Calculated properties

[GGA-PBEsol] Li8SeS3 (Pm-3m): conventional cell volume = 188.0 Å³, number of formula units Z = 1
[GFN1-xTB (tight binding)] WSe3 (P4/ncc): unit cell volume = 417.2 Å³, number of formula units Z = 4, volume per atom = 26.08 Å³
[r²SCAN] Ga4Al3P3Sb4 (R3m): unit cell volume (hexagonal axes, 42 atoms) = 1060 Å³
[GGA-PBEsol] Nb2Ru (I4/mcm): unit cell volume = 202.1 Å³, number of atoms in the cell = 12
[OFR2] HoIr (Pm-3m): volume of the unit cell (2 atoms) = 38.22 Å³, volume per atom = 19.11 Å³
[r²SCAN] Ba6Hf3ZrO14 (Amm2): conventional cell volume = 758.7 Å³, number of atoms in the cell = 48
[r²SCAN] Zr8B12SeS (P-6m2): unit cell volume = 257.4 Å³, number of formula units Z = 1, volume per atom = 11.70 Å³
[r²SCAN] low-temperature Na2Ti3Cl8: unit-cell volume (hexagonal axes) = 852.5 Å³, number of formula units Z = 3
[EAM (force field)] Ta3W4 (R3m): conventional cell volume (hexagonal axes, 21 atoms) = 349.7 Å³
[PET-OMat-S (machine-learned potential)] Te3MoO12 (Cmmm): conventional cell volume (Z = 2) = 445.8 Å³
[GGA-PBE] LiHNb2O6 (R3): conventional cell volume (hexagonal axes, Z = 3) = 298.7 Å³, volume per atom = 9.956 Å³
[vdW-DF2] TaMoPt2Al4 (Pmmm): unit cell volume = 132.7 Å³, number of atoms in the cell = 8
[r²SCAN] Cs2AgRhF6 (Fm-3m): unit cell volume (Z = 4) = 691.7 Å³
[DFT-LDA] tetragonal Mn3Ga (remark: doubtful): unit cell volume (Z = 2) = 88.83 Å³
[PET-OMAD-S (machine-learned potential)] LaZr2Ir2 (I4/mmm): unit cell volume = 222.7 Å³, number of atoms in the cell = 10
[GGA-PBEsol] Ru3Pd3Al5Sn (Cmm2): cell volume = 339.0 Å³, number of formula units Z = 2
[r²SCAN] CuAuSn2 (P-3m1): unit cell volume = 82.76 Å³, number of formula units Z = 1
[r²SCAN] kutnohorite CaMnC2O6: unit cell volume (hexagonal axes) = 336.9 Å³, number of formula units Z = 3, volume per atom = 11.23 Å³
[PET-OMat-S (machine-learned potential)] V2TaWC4 (C2/m): unit cell volume (16 atoms) = 160.0 Å³, volume per atom = 10.00 Å³
[HSE] ThB4O8 (C2/c): unit-cell volume (Z = 4) = 448.8 Å³
[r²SCAN] NbMoSn2 (C2/m): unit cell volume = 663.4 Å³, number of formula units Z = 8
[r2SCANh] SrAcCuH6 (Cm): cell volume V = 213.8 Å³, number of atoms in the cell = 18, volume per atom = 11.88 Å³
[r²SCAN] WMn2Zn (P4/mmm) (remark: doubtful): unit cell volume = 57.22 Å³, number of formula units Z = 1
[r2SCAN+rVV10] K2AgCuCl6 (P21/c): cell volume (20 atoms) = 473.6 Å³
[PET-OMat-S (machine-learned potential)] Mo3Cr5 (P4/mmm): volume of the conventional unit cell = 105.8 Å³, number of formula units Z = 1, volume per atom = 13.22 Å³
[GGA-PBEsol] BaSrAu2P2 (P-3m1): volume of the conventional unit cell = 141.5 Å³, number of atoms in the cell = 6
[r²SCAN] Sc3Zr3RuTe2 (P-62m): volume of the conventional unit cell (Z = 1) = 198.3 Å³
[HSE] CaPtIn2 (Cmcm): cell volume (16 atoms) = 364.9 Å³, volume per atom = 22.80 Å³
[BLYP] Li2NbSe2 (P-4m2): unit cell volume = 109.8 Å³, number of atoms in the cell = 5
[GGA-PBE] Ba2PdMoO6 (Fm-3m): volume of the conventional unit cell = 570.4 Å³, number of atoms in the cell = 40
[PET-OMat-S+D3(BJ) (machine-learned potential)] Na2Sb2TeSe3 (P1): unit cell volume (8 atoms) = 217.2 Å³
[PET-OMat-S (machine-learned potential)] Hf2ZrNbO8 (Pmm2): cell volume (Z = 1) = 134.6 Å³